Computed values

DFT-LDA run on BaTa2O6 (P-31m, No. 162) finished: conventional cell volume = 134.7 Å³, number of formula units Z = 1